Simulation summary

| formula | space group | case | functional | remark | result |
|---|---|---|---|---|---|
| tetragonal CaGeP2 | I-42d | - | GGA-PBEsol | - | formation energy -0.54 eV per atom |
| C15H19AgBrN3O | P-1 | - | r²SCAN+rVV10 | - | volume 9.6 Å³ per atom |
| MgO | - | Li_Mg–Li_Mg complex | HSE | shallow levels aren't counted | highest stable charge 0 e; lowest stable charge -2 e |
| Pt2RhS6 | C2/m | - | r²SCAN+rVV10 | - | theoretical band gap 0.00 eV |
| BeCd3S4 | I-42m | - | N12 | - | lowest optical phonon at the zone centre (negative if imaginary) 67.83 cm⁻¹ |
| LaAuOS | Cmme | at 300 K | r²SCAN | - | lattice thermal conductivity 4.0 W/(m K); isotopically pure lattice thermal conductivity 4.1 W/(m K); lattice thermal conductivity in 100 nm grains 3.0 W/(m K); lattice thermal diffusivity 2.1 mm²/s; isochoric heat capacity 1.92 MJ/(m³ K); heat capacity weighted anharmonic linewidth percent of frequency 2.7 |
| Mn6Ni16As7 | Fm-3m | - | r²SCAN | - | bulk modulus 172 GPa |
| CaLa5Te8 | I-4 | - | r²SCAN+rVV10 | - | nearest neighbours (Ca–Te) 3.20 Å; nearest neighbours (La–Te) 3.25 Å |
| zinc-blende MgSe | F-43m | N on Se's site | r²SCAN+rVV10 with HSE06 band edges | further charges may be stable | emission width at 300 K (electron capture at charge 0) 0.47 eV |
| monoclinic K2UCl8 | C2/m | - | HSE | - | theoretical least direct gap 1.51 eV; theoretical band gap with spin-orbit coupling 1.24 eV; theoretical least direct gap with spin-orbit coupling 1.27 eV |
| tetragonal ZrTe | P4/nmm | - | r²SCAN+rVV10 | - | colour CIELAB (L*) 71; colour CIELAB (a*) -4; colour CIELAB (b*) 7; colour CIELAB (C*) 8 |
| tetragonal InB4P3As2 | I-4m2 | - | r²SCAN | - | volume 15.6 Å³ per atom |
| orthorhombic BaMn2O3 | Immm | (011) surface plane, terminated by a half layer of Ba, with O beneath | r²SCAN+U | - | outer atoms move out from slab middle (Ba) -0.30 Å |
| tetragonal Hf2NiAu | P4mm | - | HSE | - | theoretical band gap 0.00 eV |
| orthorhombic Sr4SbNTe | Cmcm | absolute temperature 300 K | r²SCAN+rVV10 | - | frequency below which heat is carried (50%) 41 cm-1; frequency below which heat is carried (90%) 190 cm-1 |
| trigonal Mo3MnGa2C2 | P3m1 | - | r²SCAN | - | theoretical band gap 0.00 eV |
| monoclinic C2H8AgClN2O4 | P2_1/c | - | r²SCAN+rVV10 | - | hole density of states mass 3.6 m_e; effective density of valence states at 300 K 1.7e+20 per cm³; distance to the next valence band 0.12 eV |
| trigonal Mn3CoPd2 | P-3m1 | (11-20) surface plane | r²SCAN | - | work function 4.35 eV |
| TiTaSbO6 | P-1 | - | r²SCAN | - | electron Frohlich coupling 4.56; electron polaron binding 380 meV; hole Frohlich coupling 2.77; hole polaron binding 227 meV; mean longitudinal polar phonon 78 meV |
| monoclinic EuNbO4 | C2/c | - | r²SCAN | - | nearest neighbours (Nb–O) 1.85 Å; nearest neighbours (Eu–O) 2.37 Å |
| orthorhombic Eu3In2P4 | Pnnm | - | r²SCAN+rVV10 | - | log moment slope with log volume 0.00; hydrostatic bulk modulus 51.5 GPa |
| rhombohedral Hf2Mn3Ir | R-3m | moments aligned ↑↑↓ | AM05 | - | magnetic moment 0.25 μB per atom |
| tetragonal Hf2TiFe3 | P4/mmm | - | r²SCAN | - | bulk modulus 152 GPa |
| orthorhombic CaY2S3 | Immm | - | r²SCAN | - | nearest neighbours (Y–S) 2.77 Å; nearest neighbours (Ca–S) 2.78 Å |
| tetragonal HfNi3Pt4 | I4/mmm | - | r²SCAN | - | mean Bader charge (Hf) 1.92 e; mean Bader charge (Ni) 0.27 e; mean Bader charge (Pt) -0.69 e |
| monoclinic Hf3ZrNb2Al2 | Pm | - | r²SCAN, Reuss's bound at 300 K | - | Reuss bulk modulus at 300 K by r2SCAN 120.7 GPa |
| hexagonal PtCo2Cu3 | P-6m2 | - | r²SCAN | - | lowest optical phonon at the zone centre (negative if imaginary) 43.41 cm⁻¹ |
| tetragonal BaLa2Sc2O7 | P4_2/mnm | point defect K_Ba | r²SCAN with HSE06 band edges | - | unpaired electrons (charge 0) 1; unpaired electrons (charge -1) 0.00 |
| monoclinic PbSnSSe | Pm | - | r²SCAN+rVV10 | - | lattice constant a 4.425 Å; lattice constant b 4.139 Å; lattice constant c 11.63 Å; density 6.811 g/cm³; mean distance to the nearest neighbour 2.700 Å; β of the conventional cell 90.34 ° |
| orthorhombic CaCu6In6 | Immm | - | r²SCAN | - | resistivity times mean free path along worst axis 16.6 ×10⁻¹⁶ Ω m² |
| monoclinic Ag2Sn3Br8 | C2/m | - | r²SCAN+rVV10 | - | electrons per atom (filled shells, Ag 4d) 9.9; band centre from the valence band top (filled shells, Ag 4d) -2.77 eV; electrons per atom (filled shells, Sn 5s) 2.0; band centre from the valence band top (filled shells, Sn 5s) -5.10 eV; electrons per atom (filled shells, Sn 5p) 1.4; electrons per atom (filled shells, Br 4p) 5.4 |
| triclinic KMoH2Cl8 | P-1 | - | r²SCAN+U+rVV10 shifted to the HSE06 gap | - | refractive index at long wavelengths 1.96; electronic permittivity 3.83; refractive index at 589 nm 2.33; birefringence at long wavelengths 0.219; birefringence at 589 nm 0.573; onset of direct absorption at 1 per μm 2.08 eV |